PET-OMat-S (machine-learned potential) run on HfSn2N4 (P21/m, No. 11) finished: unit-cell volume (14 atoms) = 234.8 Å³, volume per atom = 16.77 Å³
PET-OMat-S+D3(BJ) (machine-learned potential) run on BiSbSeTe2 (Cm) finished: unit cell volume = 627.2 Å³, number of atoms in the cell = 20
DFT-PBE run on TaVN2 (P-6m2) finished: unit cell volume = 39.53 Å³, number of formula units Z = 1, volume per atom = 9.882 Å³
DFT-PBE run on Cd2InGaO5 (P63/mmc, No. 194) finished: conventional cell volume (Z = 2) = 254.7 Å³
DFT-PBEsol run on TiNiPd2 (F222, No. 22) (remark: doubtful: it relaxed to a cell whose proportions differ from the given one's by over 8%) finished: unit-cell volume = 216.3 Å³, number of formula units Z = 4
r2SCAN+D3(BJ) run on C2HgN2S2 (Cmce, No. 64) finished: unit cell volume = 532.9 Å³, number of formula units Z = 4
DFT-PBEsol run on Ni4In2Sn5Bi (P-42m) finished: volume of the unit cell = 241.6 Å³, number of atoms in the cell = 12
DFT (r2SCAN) run on Mn4FeAl5 (P4/mmm) finished: volume of the unit cell = 136.7 Å³, number of atoms in the cell = 10, volume per atom = 13.67 Å³